Simulation summary

## Na2Ca2AsSb (P4mm)
PBE results
cell volume V: 197.6 Å³
number of formula units Z: 1

## tetragonal AsBrCa₂ (I4₁/amd)
r2SCAN results
cell volume V (16 atoms): 446.7 Å³